{"compound": "Fe2WO6", "space_group": "P42/mnm, no. 136", "method": "r²SCAN+U", "formation energy [eV/atom]": -1.91}
{"compound": "PdPt2Au2", "space_group": "Pmmn, no. 59", "method": "DFT (r2SCAN)", "formation energy [eV/atom]": -0.02}
{"compound": "ScHfSi", "space_group": "Ima2", "method": "DFT (r2SCAN)", "formation energy [eV/atom]": -0.62}
{"compound": "Ag2PdO2", "space_group": "Immm, no. 71", "method": "optB88-vdW", "formation energy [eV/atom]": -0.33}